formula	space group	method	remark	result
NpO3	I4/mcm	DFT (r2SCAN)	-	unit cell volume (16 atoms) 286.9 Å³; volume per atom 17.93 Å³
ZnCuLaP₂	#156	r²SCAN+rVV10	-	unit cell volume (Z = 1) 95.60 Å³
Ta₅Ti₅N₈	#194	DFT (r2SCAN)	-	unit cell volume 392.4 Å³; number of atoms in the cell 36
TiO₂	#180	hybrid DFT (HSE06)	-	unit cell volume (Z = 3) 175.7 Å³
W3MoB4	Amm2	DFT (r2SCAN)	-	unit cell volume 165.3 Å³; number of formula units Z 2
HfSn₂SSe₅	#156	rev-vdW-DF2	-	unit cell volume 232.4 Å³; number of formula units Z 1
CdNiO2	P3m1	DFT (PBEsol)	-	unit cell volume 53.40 Å³; number of atoms in the cell 4
Bi₂Te₃	#166	PET-OMAD-S+D3(BJ) (machine-learned potential)	-	unit cell volume (hexagonal axes, Z = 3) 473.2 Å³
FeCe₂O₄	#139	DFT (PBEsol)	-	unit cell volume 171.9 Å³; number of formula units Z 2
Zn₂NiCu	#123	DFT (PBEsol)	-	unit cell volume 47.47 Å³; number of atoms in the cell 4; volume per atom 11.87 Å³
TaSn₂YO₆	#225	DFT (r2SCAN)	-	unit cell volume (Z = 4) 581.2 Å³; volume per atom 14.53 Å³
Cu₂Ni₃Ru	#156	DFT (PBEsol)	-	unit cell volume 68.03 Å³; number of formula units Z 1
CuAu-ordered GaAs₀.₅Sb₀.₅	-	DFT (PBEsol)	-	unit cell volume 102.4 Å³; number of atoms in the cell 4
InVF₃	#12	PET-OMat-S (machine-learned potential)	-	unit cell volume 400.0 Å³; number of formula units Z 4
NiMn₂O₃	#164	rigid-ion Morse (force field)	-	unit cell volume (Z = 1) 61.87 Å³
Pb₂CN₂Cl₂	#12	MACE-MPA-0 (machine-learned potential)	doubtful: it relaxed to a cell whose proportions differ from the given one's by over 8%	unit cell volume (14 atoms) 318.0 Å³
W2Al	P-3m1	r²SCAN+rVV10	-	unit cell volume (Z = 1) 45.85 Å³; volume per atom 15.28 Å³
BiLiO₃	#167	PBE+D3	-	unit cell volume (hexagonal axes, Z = 6) 377.5 Å³; volume per atom 12.58 Å³
PtCuAl2	Cm	SevenNet-0 (machine-learned potential)	-	unit cell volume (8 atoms) 114.6 Å³; volume per atom 14.32 Å³
CrTa₈	#139	DFT (r2SCAN)	-	unit cell volume 312.2 Å³; number of formula units Z 2
CrCu₂GeSe₄	#31	DFT (r2SCAN)	-	unit cell volume 354.9 Å³; number of formula units Z 2
MgSO3·5H2O	P1	DFT (r2SCAN)	-	unit cell volume 173.6 Å³; number of atoms in the cell 20
RuCo3Ag	R3m	DFT (r2SCAN)	-	unit cell volume (hexagonal axes, Z = 3) 194.2 Å³
RhAgCs₂F₆	#225	DFT (PBEsol)	-	unit cell volume (40 atoms) 676.7 Å³
NiSb	Fm-3m	DFT (PBEsol)	-	unit cell volume (8 atoms) 139.2 Å³
LaMg₄	#87	PET-MAD-S 1.6 (machine-learned potential)	-	unit cell volume 261.8 Å³; number of atoms in the cell 10
W₂SeO₉	#123	MACE-MPA-0 (machine-learned potential)	-	unit cell volume (12 atoms) 167.7 Å³; volume per atom 13.98 Å³
YClAt₂	#160	PET-MAD-S 1.6+D3(BJ) (machine-learned potential)	-	unit cell volume (hexagonal axes) 438.8 Å³; number of atoms in the cell 12
Nb4V3Mo4	C2/m	DFT (r2SCAN)	-	unit cell volume (Z = 2) 347.6 Å³
CrTiAs	#189	DFT (r2SCAN)	-	unit cell volume 134.4 Å³; number of atoms in the cell 9; volume per atom 14.93 Å³
HgZn₂AgMg₂	#12	DFT (PBEsol)	-	unit cell volume (Z = 2) 215.2 Å³; volume per atom 17.93 Å³
InRuCa₂	#156	DFT (r2SCAN)	-	unit cell volume (Z = 20) 2147 Å³; volume per atom 26.84 Å³